1. α-Al2O3, Ta_Al center: DFT-HSE06 emission bandwidth at 300 K for hole capture by a center of charge +1 0.80 eV
2. LaPt2GaAl (space group #129): DFT-r2SCAN real dielectric function ε_1(633 nm) -7.1, Im(ε) at 633 nm 13
3. Mn2FeCo (space group #38): DFT-PBEsol DOS within ~0.2 eV of E_F 1.303 states/eV per atom
4. AgGaP2Se5S (space group #1): r²SCAN+D3(BJ) formation energy -0.30 eV per atom
5. Ru4Zn2SnGe (space group #123): DFT-r2SCAN magnetic polarization J 0.11 T, spin polarisation at the Fermi level -38 %
6. amorphous Si0.68Sr0.27Al0.05O0.51N0.8: r²SCAN with HSE06's shift (remark: a learned potential made the glass) calculated Tauc-plot optical bandgap 4.465 eV, n(633 nm) 1.863
7. Hf3MnCo8 (space group #160): DFT-r2SCAN g(E_F) 0.87 per eV per atom
8. c-Zr3N4 (space group #220), Ta_Zr center: DFT-HSE06 (+1/0) level relative to the valence band maximum 1.56 eV, (+1/0) level's depth below the conduction band minimum 0.00 eV
9. Hg2CdSeS2 (space group #36): r²SCAN+rVV10 energy above the ground-state hull 43 meV/atom, cohesive energy of the solid 2.33 eV per atom, ρ 6.86 g cm⁻³, DFT+SOC formation energy -0.391 eV per atom
10. Sc3MgC (space group Pm-3m): DFT-r2SCAN scandium 3d density of states at the Fermi energy per eV per scandium atom 0.58, carbon 2p density of states at the Fermi energy per eV per carbon atom 0.032
11. TaVTi4Ga2 (space group #139), -1% biaxial strain in the (001) plane: DFT-r2SCAN cell volume per atom 15.9 Å³/atom
12. Fe2Nb4O13 (space group #12): DFT-r2SCAN cell volume per atom 13.2 Å³/atom
13. ErCl2 (space group #160): r²SCAN+D4 interlayer sliding barrier 0.73 meV/Å^2, sliding barrier ΔE_slide (larger value if there are two inequivalent gaps) 0.73 meV/Å^2
14. bcc W (110) deposited on tetragonal ZrO2 (100): r²SCAN+rVV10 minimum interfacial distance 2.18 Å, interface dipole 2.28 eV
15. HfTi2O6 (space group #162): DFT-PBEsol formation energy -3.24 eV per atom
16. InSn4Te5 (space group #71): r²SCAN+rVV10 electric field gradient V_zz at In -1.18 ×10²¹ V/m², asymmetry parameter of the electric field gradient at In 0.06, magnitude of the In quadrupole coupling constant 21.9 MHz, highest-frequency In NQR line 3.65 MHz